Calculated properties

HSE06 hybrid DFT run on Cu2AlGaS4 (C2, monoclinic) finished: volume of the conventional unit cell = 300.6 Å³, number of formula units Z = 2
r2SCAN+D4 run on CuHS (Pmn2_1, orthorhombic) finished: volume of the conventional unit cell = 85.92 Å³, number of formula units Z = 2
DFT (PBE) run on In3Cu5O4 (C2, monoclinic) finished: volume of the conventional unit cell (24 atoms) = 425.4 Å³, volume per atom = 17.73 Å³
r2SCAN+rVV10 run on Na2CdTe2 (Cmc2_1, orthorhombic) finished: volume of the conventional unit cell (Z = 4) = 589.4 Å³
r2SCAN meta-GGA run on Ca3MgC4N8 (R-3m, rhombohedral) finished: volume of the conventional unit cell (hexagonal axes, Z = 3) = 649.6 Å³
MS-B86bl run on Ta2TiWC2 (P3m1) finished: volume of the conventional unit cell = 79.16 Å³, number of atoms in the cell = 6
SevenNet-l3i5 (machine-learned potential) run on K2CoI4 (P2_1/m, monoclinic) finished: volume of the conventional unit cell = 605.6 Å³, number of atoms in the cell = 14, volume per atom = 43.25 Å³
r2SCAN meta-GGA run on MgLiVO4 (Cmcm, orthorhombic) finished: volume of the conventional unit cell = 299.6 Å³, number of formula units Z = 4
r2SCAN meta-GGA run on Sr2ZrTiO6 (P2_1/c, monoclinic) finished: volume of the conventional unit cell = 259.1 Å³, number of formula units Z = 2
HSE06 hybrid DFT run on GaAl2PSb2 (Imm2) finished: volume of the conventional unit cell (12 atoms) = 312.1 Å³
r2SCAN+rVV10 run on BiRhTe (P213) finished: volume of the conventional unit cell (12 atoms) = 279.4 Å³, volume per atom = 23.28 Å³
optB86b-vdW run on InAl4P2As3 (I-4m2, tetragonal) finished: volume of the conventional unit cell = 463.3 Å³, number of formula units Z = 2
DFT (PBEsol) run on Li2NbBiO6 (R-3, rhombohedral) finished: volume of the conventional unit cell (hexagonal axes) = 336.7 Å³, number of formula units Z = 3
WC run on MgCdTe2 (P3m1, trigonal) finished: volume of the conventional unit cell = 410.6 Å³, number of formula units Z = 3
DFT (PBEsol) run on fluorite-type BaF2 finished: volume of the conventional unit cell = 230.4 Å³, number of formula units Z = 4
r2SCAN meta-GGA run on SrNi5Ga3 (Cmcm, orthorhombic) finished: volume of the conventional unit cell = 545.0 Å³, number of atoms in the cell = 36
SevenNet-0+D3(BJ) (machine-learned potential) run on Ga4Al3As7 (P1) finished: volume of the conventional unit cell = 319.7 Å³, number of atoms in the cell = 14
DFT-LDA run on Cs2SnBr5Cl (I4mm) finished: volume of the conventional unit cell = 571.3 Å³, number of atoms in the cell = 18
r2SCAN meta-GGA run on NiCrO(AsO4) (C2/c, monoclinic) finished: volume of the conventional unit cell (Z = 4) = 363.8 Å³, volume per atom = 11.37 Å³
DFT (PBEsol) run on Zn4Pt2InAl (P-6m2, hexagonal) finished: volume of the conventional unit cell = 130.4 Å³, number of atoms in the cell = 8, volume per atom = 16.30 Å³
MACE-MPA-0 (machine-learned potential) run on Ga3PAs2 (P3m1) finished: volume of the conventional unit cell (Z = 1) = 136.1 Å³
DFT (PBE) run on In2PSb (P3m1) finished: volume of the conventional unit cell = 124.8 Å³, number of atoms in the cell = 4, volume per atom = 31.20 Å³
PBE+D3(BJ) run on Ga2SeS (P-3m1) finished: volume of the conventional unit cell = 183.7 Å³, number of formula units Z = 2, volume per atom = 22.96 Å³
HSE06 hybrid DFT run on Sr2CdTeO6 (C2/m, monoclinic) finished: volume of the conventional unit cell (Z = 2) = 275.0 Å³
r2SCAN meta-GGA run on α-SnO (P4/nmm) finished: volume of the conventional unit cell = 71.60 Å³, number of atoms in the cell = 4
r2SCAN meta-GGA run on PtRh (Pmmn, orthorhombic) finished: volume of the conventional unit cell (Z = 2) = 58.26 Å³
DFT (PBEsol) run on Be3CdZn2Te6 (P3m1) finished: volume of the conventional unit cell = 310.2 Å³, number of atoms in the cell = 12, volume per atom = 25.85 Å³
Stillinger-Weber (force field) run on ZnCd4S4Se (Cm) finished: volume of the conventional unit cell = 486.9 Å³, number of formula units Z = 2
HSE06 hybrid DFT run on chalcopyrite MgGeAs2 finished: volume of the conventional unit cell = 395.5 Å³, number of formula units Z = 4, volume per atom = 24.72 Å³
DFT-LDA run on C54 TiSi2 (Fddd, orthorhombic) finished: volume of the conventional unit cell = 324.8 Å³, number of atoms in the cell = 24, volume per atom = 13.54 Å³
r2SCAN meta-GGA run on KRhCdH6 (P312, trigonal) finished: volume of the conventional unit cell (Z = 1) = 117.8 Å³
r2SCAN+SOC run on NbZn6Sn (P4/mmm, tetragonal) finished: volume of the conventional unit cell = 129.8 Å³, number of formula units Z = 1